First-principles data

Compound & Symmetry & Case & Functional & Remark & Defect formation energy [eV] \\
\hline
tetragonal InIr₂Zr & P4/mmm & neutral zirconium vacancy (V_Zr), 32-atom host supercell, chemical potentials taken from the elemental phases & r²SCAN & - & 2.86 \\
rhombohedral AlO₆Pb₂Ta & R3̄ & neutral oxygen vacancy (V_O), 40-atom host supercell, chemical potentials taken from the elemental phases & r²SCAN & - & 5.76 \\
B2PAs & Cm & neutral As-on-P antisite, under +1.2% of biaxial strain in the (10-10) plane ({211} on the underlying cubic axes), 36-atom cell, from the pure elements & PET-OMat-S (machine-learned potential) & - & 0.74 \\
monoclinic Al₁₄Ca₁₁O₃₂ & C2 & neutral oxygen vacancy (V_O), 4c position, (x, y, z) = (0.22, 0.3, 0.63), oxygen-rich environment & r²SCAN & - & 5.96 \\
tetragonal CoMo₂Ni & P4/mmm & neutral antisite cobalt on the molybdenum sublattice (Co_Mo), 32-atom host supercell, chemical potentials taken from the elemental phases & GGA-PBEsol & - & 0.41 \\
orthorhombic Ca₅F₂N₄Ta & Amm2 & neutral nitrogen interstitial (Nᵢ), 36-atom host supercell, chemical potentials taken from the elemental phases & PET-MAD-S 1.6 (machine-learned potential) & - & -2.61 \\
trigonal CoPSc & P31m & neutral cobalt vacancy (V_Co), 27-atom host supercell, chemical potentials taken from the elemental phases & rMS-RPBEl & doubtful: it includes the strain energy of another functional's geometry & 0.97 \\
rhombohedral As₂BaCa₂O₈ & R3̄ & neutral calcium vacancy (V_Ca), 26-atom host supercell, chemical potentials taken from the elemental phases & GGA-PBEsol & - & 10.23 \\
monoclinic ordered In₀.₈₇₅Al₀.₁₂₅P₀.₅As₀.₅ & Pm & neutral indium vacancy (V_In) (site 7 of 7), 32-atom host supercell, chemical potentials taken from the elemental phases & DFT-LDA & doubtful: it includes the strain energy of another functional's geometry & 3.94 \\
Y3Au7Ga4 & C2/m & neutral Ga vacancy, site 4i at 0.12 0 0.84, Ga-rich & r²SCAN & - & 0.92 \\
In6P2As3Sb & P-4m2 & neutral In-on-As antisite (site 2 of 2), 24-atom cell, from the pure elements & PET-OMat-S (machine-learned potential) & - & 1.89 \\
orthorhombic ordered Cd₀.₃₇₅Zn₀.₆₂₅Se & Pmm2 & neutral zinc vacancy (V_Zn) (site 1 of 5), 32-atom host supercell, chemical potentials taken from the elemental phases & r²SCAN & - & 3.85 \\
tetragonal InMg₂NbRh₄ & P4/mmm & neutral rhodium vacancy (V_Rh), 32-atom host supercell, chemical potentials taken from the elemental phases & r²SCAN & - & 2.06 \\
tetragonal AuIn₅Sc & P4/mmm & neutral antisite indium on the gold sublattice (In_Au), 28-atom host supercell, chemical potentials taken from the elemental phases & GGA-PBEsol & - & 1.50 \\
monoclinic Cs₂Hg₃I₈ & Cm & neutral cesium vacancy (V_Cs), 26-atom host supercell, chemical potentials taken from the elemental phases & GGA-PBEsol & - & 4.26 \\
Ca2Pt4AgGa3 & P-4m2 & neutral Ca interstitial, 40-atom cell, from the pure elements & r²SCAN & - & 1.34 \\